Computed values

Compound; Space group; Method; Ga 4p orbital occupancy per atom; Barycentre of the filled part of the Ga 4p band referenced to the Fermi energy [eV]
Y2NiGa7 intermetallic; P4mm, no. 99; DFT-r2SCAN; 2.2; -3.97